DFT results

Within HSE06+D3, Au3(BN4O12)(NO2)4(NO3)12 in P-1 is found to have a unit cell volume of 1032 Å³ and a number of formula units Z of 1.

KLi2SbSe4 in I-42m was studied in PET-OMat-S (machine-learned potential), where its unit cell volume (Z = 2) equals 456.0 Å³.

Within DFT-PBEsol, Sc3PdCu2Zn3 in P-62m is found to have a unit cell volume of 144.5 Å³ and a number of atoms in the cell of 9.

Mn4BeAlB4 in Immm was studied in DFT-r2SCAN, where its unit cell volume equals 183.0 Å³ and its number of atoms in the cell equals 20.

Within PET-MAD-S 1.6 (machine-learned potential), Zn2AuGaSe4 in I-42m is found to have a unit cell volume (Z = 2) of 377.0 Å³.

NbSn2S4Se2 in P3m1 was studied in PBE+D3(BJ), where its unit cell volume (Z = 1) equals 198.2 Å³.

molybdenum(III) chloride in Pm-3m was studied in DFT-r2SCAN, where its unit cell volume equals 108.8 Å³ and its number of formula units Z equals 1.

AuCuSeS3 in P2_1/m was studied in DFT-PBEsol, where its unit cell volume (12 atoms) equals 233.5 Å³.